Simulation summary

MoO6W (space group #14) by r²SCAN+U => unit cell volume (64 atoms) 894.1 Å³